crystal, space group, theory, result
alpha′-Ag3In, -, DFT-PBEsol, unit cell volume (4 atoms) 70.87 Å³
CrNiV4, No. 123, PET-OMat-S (machine-learned potential), unit-cell volume 76.09 Å³; number of atoms in the cell 6
BiSb3Te6, No. 6, HSE06+D3(BJ), unit cell volume (10 atoms) 308.8 Å³
CuGe3Sr, No. 107, DFT (r2SCAN), unit cell volume (Z = 2) 199.5 Å³
ordered Ge0.75Si0.25O2, No. 10, rigid-ion Morse (force field), volume of the conventional unit cell 109.6 Å³; number of atoms in the cell 12; volume per atom 9.134 Å³
CrFe2Al, Fm-3m, DFT-PBEsol, volume of the conventional unit cell 175.2 Å³; number of atoms in the cell 16
N2VZr, No. 123, DFT-PBEsol, cell volume V 41.56 Å³; number of atoms in the cell 4
chalcopyrite As2BeSi, -, DFT (r2SCAN), unit cell volume (Z = 4) 303.4 Å³
Al4AsInN4, No. 160, DFT-PBEsol, volume of the conventional unit cell (hexagonal axes) 400.6 Å³; number of formula units Z 3
Ga5NP4, R3m, rev-vdW-DF2, "volume of the unit cell (hexagonal axes, Z = 3) 570.6 Å³"
ordered In1.5Ga0.5O3, No. 146, DFT-PBE, "cell volume (hexagonal axes, 30 atoms) 369.4 Å³"
Cu5S2Se2, No. 8, DFT (r2SCAN), volume of the unit cell (Z = 4) 607.7 Å³